r²SCAN predicts that orthorhombic Br2Mg3S4Si [Pnma, No. 62] has a unit cell volume (80 atoms) of 1744 Å³ and a volume per atom of 21.80 Å³.